Calculated properties

| crystal | symmetry | theory | remark | result |
|---|---|---|---|---|
| δ-titanium nitride | - | r²SCAN+D3(BJ)-ATM | - | cell volume V (Z = 4) 75.29 Å³; volume per atom 9.411 Å³ |
| CaVMnP2 | No. 119 | MACE-MPA-0 (machine-learned potential) | doubtful: it relaxed to a cell whose proportions differ from the given one's by over 8% | cell volume V 166.1 Å³; number of atoms in the cell 10 |
| Ba2EuBiO6 | No. 148 | r2SCAN | - | cell volume V (hexagonal axes) 488.1 Å³; number of formula units Z 3 |
| RbK2AuO | P4/mmm | PBE | - | cell volume V (5 atoms) 161.5 Å³ |
| AgCuBi | No. 216 | r²SCAN-L | - | cell volume V (Z = 4) 256.8 Å³ |
| lutetium niobate | No. 115 | r2SCAN | - | cell volume V 67.29 Å³; number of atoms in the cell 6 |
| MgCdSi2As4 | No. 82 | PBE+D3 | - | cell volume V (16 atoms) 379.4 Å³ |
| rutile (titanium dioxide) | - | MACE-MPA-0 (machine-learned potential) | - | cell volume V 64.08 Å³; number of formula units Z 2; volume per atom 10.68 Å³ |
| Nb2S5 | No. 139 | LDA | - | cell volume V 463.4 Å³; number of atoms in the cell 14 |
| Cd4As3P5 | No. 1 | r2SCAN | - | cell volume V 298.8 Å³; number of formula units Z 1; volume per atom 24.90 Å³ |
| SnSi2 | I4/mmm | GFN1-xTB (tight binding) | - | cell volume V (Z = 2) 100.4 Å³; volume per atom 16.74 Å³ |
| Mo2S2SeTe | No. 8 | PET-OMat-S+D3(BJ) (machine-learned potential) | - | cell volume V 233.1 Å³; number of formula units Z 2 |